Simulation summary

With PBEsol, we obtain for PtBr3 (P321, trigonal) a unit-cell volume (Z = 3) of 317.0 Å³.
With r2SCAN+rVV10, we obtain for Cu4AgAl5 (P4/mmm, tetragonal) a unit cell volume of 136.2 Å³, a number of atoms in the cell of 10 and a volume per atom of 13.62 Å³.
With r2SCAN, we obtain for orthorhombic AgAlO2 a volume of the conventional unit cell of 203.7 Å³ and a number of atoms in the cell of 16.
Calculations on PbPdPt2O6 (Cmmm, orthorhombic) with PBEsol yield a unit cell volume of 247.3 Å³ and a number of formula units Z of 2.
Calculations on antiperovskite La3InO (Pm-3m, cubic) with r2SCAN yield a conventional cell volume of 131.3 Å³ and a number of formula units Z of 1.
With r2SCAN, we obtain for MgSnAsP (R3m) a volume of the unit cell (hexagonal axes, Z = 3) of 250.9 Å³ and a volume per atom of 20.91 Å³.
Calculations on CuAu-ordered Ga2PAs (P-4m2) with PBEsol yield a unit cell volume of 85.33 Å³ and a number of atoms in the cell of 4.
Calculations on Sb2SSeTe (Pm, monoclinic) with PET-OMat-S+D3(BJ) (machine-learned potential) yield a cell volume of 274.2 Å³, a number of atoms in the cell of 10 and a volume per atom of 27.42 Å³.
Calculations on CaC2 (P-1, triclinic) with MACE-MPA-0 (machine-learned potential) (remark: doubtful) yield a volume of the conventional unit cell of 49.09 Å³ and a number of atoms in the cell of 3.
Calculations on MnZn2P2 (P-3m1, trigonal) with r2SCAN+rVV10 yield a unit-cell volume (5 atoms) of 83.20 Å³.
Calculations on TiTaWRu3 (P3m1) with HSE06 yield a unit cell volume (Z = 1) of 89.20 Å³ and a volume per atom of 14.87 Å³.
Calculations on CaPbS2 (R-3m, rhombohedral) with rSCAN yield a cell volume (hexagonal axes, 12 atoms) of 298.1 Å³.
Calculations on CsMoF3 (Pm-3m, cubic) with CHGNet 0.3.0 (machine-learned potential) yield a volume of the unit cell (Z = 1) of 98.26 Å³.
Calculations on Cs7Pb7O9(BO3) (R3, rhombohedral) with r2SCAN+rVV10 yield a cell volume (hexagonal axes, Z = 3) of 2079 Å³.
Calculations on LiCaLaHf3O9 (P3m1, trigonal) with PBE yield a unit cell volume of 212.7 Å³, a number of formula units Z of 1 and a volume per atom of 14.18 Å³.
With r2SCAN+rVV10, we obtain for LaTe3 (Cmcm, orthorhombic) a unit cell volume of 517.4 Å³ and a number of formula units Z of 4.
With r2SCAN, we obtain for IrRhGa4 (P4/mmm, tetragonal) a volume of the conventional unit cell of 100.8 Å³ and a number of atoms in the cell of 6.
With r2SCAN+D4, we obtain for HgTaVO6 (Cm) a cell volume (18 atoms) of 230.0 Å³.
Calculations on Cr4AlS8 (F-43m) with PBEsol yield a cell volume (52 atoms) of 802.7 Å³.
Calculations on GaSn (I-4m2) with PET-MAD-S 1.6 (machine-learned potential) yield a unit-cell volume of 92.11 Å³ and a number of formula units Z of 2.
Calculations on GeC2O6 (C222, orthorhombic) with MACE-MPA-0+D3(BJ) (machine-learned potential) yield a volume of the unit cell (Z = 2) of 191.5 Å³.
With r2SCAN0, we obtain for Na2BeCl4 (Pnma, orthorhombic) a unit cell volume (28 atoms) of 647.9 Å³.
Calculations on CdPd5As (P4/mmm, tetragonal) with OFR2 yield a unit-cell volume (7 atoms) of 111.3 Å³ and a volume per atom of 15.91 Å³.
Calculations on PbSO4 (I-42m, tetragonal) with r2SCAN yield a conventional cell volume of 177.2 Å³ and a number of atoms in the cell of 12.